Calculated properties

Task: estimate the PBEsol result for MnCo2InN [P4/mmm] (-1.6% uniaxial strain along [001]).
Answer: total energy per atom referenced to zero strain 1.208 meV atom⁻¹ and uniaxial tensile stress (negative in compression) -1.400 GPa

Q: What does HSE06 give for a substitutional N impurity at the O site (N<sub>O</sub>) in CaBr<sub>2</sub>·6H<sub>2</sub>O [P321] (reduced coordinates (0.3, 0, 0), position 3e) (remark: further charges may be stable)?
A: The (+1/−1) transition level above the valence band is 1.61 eV and the (+1/−1) transition level below the conduction band is 3.76 eV.

Q: What does HSE06 give for Cr3Si-type Ti<sub>3</sub>Pt (+1% (111) biaxial strain) (remark: without LO-TO splitting)?
A: The highest phonon wavenumber at q = 0 (without LO–TO splitting) is 307 cm-1.

Task: estimate the r²SCAN+rVV10 result for AtI [Cmcm].
Answer: cell volume per atom 43.8 Å^3/atom

Task: estimate the HSE06 result for AsOF [R-3m].
Answer: theoretical minimum direct energy gap 4.788 eV

Q: What does HSE06+SOC give for mobile electrons in Cu<sub>2</sub>CdSiTeS<sub>3</sub> [Cm]?
A: The maximum PF/τ at 300 K is 2.7 ×10¹⁰ W/(m K² s), the maximum PF/τ at 600 K is 10 ×10¹⁰ W/(m K² s) and the maximum PF/τ at 900 K is 21 ×10¹⁰ W/(m K² s).

Task: estimate the PBEsol result for Ca4BiTe2I [I4/mmm].
Answer: frequency of the lowest Γ-point optical mode (negative values denote imaginary frequencies) 47.32 cm-1

Q: What does r²SCAN+rVV10 give for the single-layer Sb<sub>2</sub>Te<sub>3</sub>/Y(0001) interface (remark: the sheet didn't stay whole)?
A: The unrelaxed work of separation W<sub>sep</sub> is 3.64 J m⁻², the vertical separation d<sub>z</sub> at the interface is 2.41 Å, the WF of the contact is 3.31 eV and the change in vacuum level upon adsorption of the 2D material is 1.29 eV.